DFT results

* tetragonal YZrGa6 (#123): DFT-r2SCAN hull distance 41 meV/atom, cohesive energy of the solid 3.87 eV atom⁻¹, density of states at the Fermi level 0.27 per eV per atom, γ_band 5.20 mJ/(mol K²), D_calc 6.88 g cm⁻³
* rhombohedral Mg4NiPt2 (#166): DFT-r2SCAN hull distance 55 meV/atom, cohesive energy of the solid 3.86 eV atom⁻¹, density of states at the Fermi level 0.37 per eV per atom, γ_band 6.02 mJ/(mol K²), D_calc 7.67 g cm⁻³, formation energy E_f calculated with spin–orbit coupling (SOC) -0.565 eV atom⁻¹
* monoclinic La3PtIn (#11): DFT-r2SCAN hull distance 100 meV/atom, cohesive energy of the solid 4.70 eV atom⁻¹, density of states at the Fermi level 1.04 per eV per atom, γ_band 12.25 mJ/(mol K²), D_calc 7.83 g cm⁻³, formation energy E_f calculated with spin–orbit coupling (SOC) -0.723 eV atom⁻¹
* tetragonal Ba2Zn7In (#115): DFT-r2SCAN hull distance 83 meV/atom, cohesive energy of the solid 1.91 eV atom⁻¹, density of states at the Fermi level 0.70 per eV per atom, γ_band 16.6 mJ/(mol K²), D_calc 6.17 g cm⁻³
* orthorhombic Sr3Pt (#63): r2SCAN+rVV10 hull distance 21 meV/atom, cohesive energy of the solid 3.50 eV atom⁻¹, density of states at the Fermi level 0.42 per eV per atom, γ_band 4.00 mJ/(mol K²), D_calc 5.08 g cm⁻³, formation energy E_f calculated with spin–orbit coupling (SOC) -0.482 eV atom⁻¹
* tetragonal Rh4Pt2In2B (#139): DFT-r2SCAN hull distance 0.0 meV/atom, cohesive energy of the solid 5.34 eV atom⁻¹, density of states at the Fermi level 0.81 per eV per atom, γ_band 17.19 mJ/(mol K²), D_calc 13.14 g cm⁻³, formation energy E_f calculated with spin–orbit coupling (SOC) -0.431 eV atom⁻¹
* orthorhombic Sc3In5 (#65): DFT-r2SCAN hull distance 22 meV/atom, cohesive energy of the solid 3.48 eV atom⁻¹, density of states at the Fermi level 0.45 per eV per atom, γ_band 8.40 mJ/(mol K²), D_calc 6.54 g cm⁻³
* tetragonal VW5Cr4 (#123): DFT-r2SCAN hull distance 136 meV/atom, cohesive energy of the solid 5.75 eV atom⁻¹, density of states at the Fermi level 0.53 per eV per atom, γ_band 12.4 mJ/(mol K²), D_calc 14.17 g cm⁻³, formation energy E_f calculated with spin–orbit coupling (SOC) 0.101 eV atom⁻¹
* orthorhombic BaPdSn2 (#63): DFT-r2SCAN hull distance 0.0 meV/atom, cohesive energy of the solid 3.91 eV atom⁻¹, density of states at the Fermi level 0.51 per eV per atom, γ_band 4.84 mJ/(mol K²), D_calc 7.11 g cm⁻³, formation energy E_f calculated with spin–orbit coupling (SOC) -0.749 eV atom⁻¹
* AgAuSn (R-3m): DFT-r2SCAN hull distance 75 meV/atom, cohesive energy of the solid 3.20 eV atom⁻¹, density of states at the Fermi level 0.28 per eV per atom, γ_band 2.01 mJ/(mol K²), D_calc 10.78 g cm⁻³, formation energy E_f calculated with spin–orbit coupling (SOC) -0.019 eV atom⁻¹
* cubic Y6In2CO (#225): DFT-r2SCAN hull distance 0.0 meV/atom, cohesive energy of the solid 5.18 eV atom⁻¹, density of states at the Fermi level 0.41 per eV per atom, γ_band 9.6 mJ/(mol K²), D_calc 5.79 g cm⁻³
* orthorhombic CoRh5Pt6 (#71): DFT-r2SCAN hull distance 18 meV/atom, cohesive energy of the solid 5.55 eV atom⁻¹, density of states at the Fermi level 1.25 per eV per atom, γ_band 35.5 mJ/(mol K²), D_calc 16.76 g cm⁻³, formation energy E_f calculated with spin–orbit coupling (SOC) -0.048 eV atom⁻¹
* YCoGa2 (Pnma): DFT-r2SCAN hull distance 94 meV/atom, cohesive energy of the solid 4.12 eV atom⁻¹, density of states at the Fermi level 0.52 per eV per atom, γ_band 4.96 mJ/(mol K²), D_calc 6.98 g cm⁻³
* tetragonal Hf4NbGa3 (#140): DFT-r2SCAN hull distance 25 meV/atom, cohesive energy of the solid 5.55 eV atom⁻¹, density of states at the Fermi level 0.70 per eV per atom, γ_band 13.20 mJ/(mol K²), D_calc 11.29 g cm⁻³, formation energy E_f calculated with spin–orbit coupling (SOC) -0.502 eV atom⁻¹
* orthorhombic Fe2Rh5Ge (#55): DFT-r2SCAN hull distance 0.0 meV/atom, cohesive energy of the solid 5.35 eV atom⁻¹, density of states at the Fermi level 0.41 per eV per atom, γ_band 7.76 mJ/(mol K²), D_calc 10.66 g cm⁻³
* rhombohedral Y3Cu8Zn (#160): DFT-r2SCAN hull distance 72 meV/atom, cohesive energy of the solid 3.92 eV atom⁻¹, density of states at the Fermi level 0.62 per eV per atom, γ_band 17.5 mJ/(mol K²), D_calc 7.38 g cm⁻³
* tetragonal Sr2Ag7In (#115): DFT-r2SCAN hull distance 66 meV/atom, cohesive energy of the solid 2.79 eV atom⁻¹, density of states at the Fermi level 0.36 per eV per atom, γ_band 8.6 mJ/(mol K²), D_calc 7.33 g cm⁻³
* tetragonal Pd2CuAu (#123): DFT-r2SCAN hull distance 12 meV/atom, cohesive energy of the solid 3.98 eV atom⁻¹, density of states at the Fermi level 0.49 per eV per atom, γ_band 4.60 mJ/(mol K²), D_calc 13.36 g cm⁻³, formation energy E_f calculated with spin–orbit coupling (SOC) -0.110 eV atom⁻¹
* tetragonal La3Au2Zn (#123): DFT-r2SCAN hull distance 38 meV/atom, cohesive energy of the solid 4.02 eV atom⁻¹, density of states at the Fermi level 0.75 per eV per atom, γ_band 10.62 mJ/(mol K²), D_calc 9.09 g cm⁻³, formation energy E_f calculated with spin–orbit coupling (SOC) -0.684 eV atom⁻¹
* monoclinic AgAu2Zn6 (#12): DFT-r2SCAN hull distance 51 meV/atom, cohesive energy of the solid 2.17 eV atom⁻¹, density of states at the Fermi level 0.22 per eV per atom, γ_band 4.77 mJ/(mol K²), D_calc 10.87 g cm⁻³, formation energy E_f calculated with spin–orbit coupling (SOC) -0.119 eV atom⁻¹
* hexagonal La3Y2Sn3 (#193): DFT-r2SCAN hull distance 15 meV/atom, cohesive energy of the solid 4.57 eV atom⁻¹, density of states at the Fermi level 0.53 per eV per atom, γ_band 10.08 mJ/(mol K²), D_calc 6.13 g cm⁻³, formation energy E_f calculated with spin–orbit coupling (SOC) -0.841 eV atom⁻¹
* hexagonal Mg3Ru2ZnSn3 (#189): DFT-r2SCAN hull distance 127 meV/atom, cohesive energy of the solid 3.31 eV atom⁻¹, density of states at the Fermi level 0.29 per eV per atom, γ_band 6.12 mJ/(mol K²), D_calc 7.21 g cm⁻³, formation energy E_f calculated with spin–orbit coupling (SOC) -0.091 eV atom⁻¹
* orthorhombic La2CuAu3 (#25): DFT-r2SCAN hull distance 0.0 meV/atom, cohesive energy of the solid 4.42 eV atom⁻¹, density of states at the Fermi level 0.65 per eV per atom, γ_band 9.18 mJ/(mol K²), D_calc 10.95 g cm⁻³, formation energy E_f calculated with spin–orbit coupling (SOC) -0.767 eV atom⁻¹
* monoclinic Pt3Zn8 (#12): DFT-r2SCAN hull distance 3 meV/atom, cohesive energy of the solid 3.08 eV atom⁻¹, density of states at the Fermi level 0.22 per eV per atom, γ_band 5.8 mJ/(mol K²), D_calc 11.96 g cm⁻³, formation energy E_f calculated with spin–orbit coupling (SOC) -0.440 eV atom⁻¹